| crystal | symmetry | case | functional | bulk modulus [GPa] | experiment |
|---|---|---|---|---|---|
| ZrTi2AlB | P4/mmm, #123 | - | PBEsol | 132 | - |
| MgFeO3 | R-3 | - | r2SCAN+U | 166 | - |
| La9In3O2 | P-3m1 | - | r²SCAN | 51 | - |
| MgSiO3 | Fddd, #70 | - | r²SCAN | 175 | MgSiO3 (pyroxene): bulk modulus 107 GPa |
| InAl2GaP3Sb | Imm2 | - | PET-OMat-S (machine-learned potential) | 62 | - |
| cadmium thiogallate (CdGa2S4) | - | - | r2SCAN+rVV10 | 46 | - |
| Hf3Pd4As4 | Pm | - | r²SCAN | 137 | - |
| ScHf4Ti | Amm2 | - | PET-OMAD-S (machine-learned potential) | 88 | - |
| Ca4Ta2O9 | P21/c, #14 | - | r²SCAN | 141 | - |
| Ga4Al5 | Cmmm, #65 | - | r²SCAN | 74 | - |
| Y5Ga2 | C2/c, #15 | - | r²SCAN | 54 | - |
| Fe2Ni8Rh | C2/m, #12 | - | r²SCAN | 215 | - |
| Ca14Ti13H2O39 | Pm, #6 | - | r2SCAN+U | 156 | - |
| Gd3AuO6 | P-1, #2 | - | r²SCAN | 145 | - |
| Y2InN | P63/mmc, #194 | - | r²SCAN | 90 | - |
| Ra8Sn3Bi | Pm-3m, #221 | - | r²SCAN | 19 | - |
| LaAu4Ga3 | P4/mmm, #123 | - | r²SCAN | 100 | - |
| La8Ge5As | I-4, #82 | - | r²SCAN | 54 | - |
| NbAlCo4 | F-43m, #216 | - | PET-OMat-S (machine-learned potential) | 205 | - |
| Hf3TiPo2 | P4mm, #99 | - | r2SCAN+D4 | 47 | - |
| Ba3Ga4 | Immm, #71 | - | r²SCAN | 28 | - |
| Ti | Fm-3m | - | r²SCAN | 78 | Ti (P63/mmc): bulk modulus 105.1 GPa (300 K) |
| InOsO4 | P2/c | - | r²SCAN | 193 | - |
| Y6MgSi2S14 | P3, #143 | - | r²SCAN | 72 | - |
| BaPtGa6 | P4/mmm, #123 | - | r²SCAN | 75 | - |
| Ti2SnSe6 | P-31m, #162 | - | rev-vdW-DF2 | 36 | - |
| orthorhombic CaNbO3 | - | - | r²SCAN | 179 | - |
| Hf2CoPd | Amm2, #38 | - | PET-OMat-S (machine-learned potential) | 152 | - |
| LaMg4In2 | Pnnm, #58 | - | r²SCAN | 48 | - |
| In3GaS4 | Pm, #6 | - | PBEsol | 34 | - |
| Al2AsP | P-6m2 | 3 + 3 superlattice | GFN1-xTB (tight binding) | 84 | - |
| NaNCO | Cmcm, #63 | lattice parameters set to AgNCO values | r2SCAN+rVV10 | 26 | - |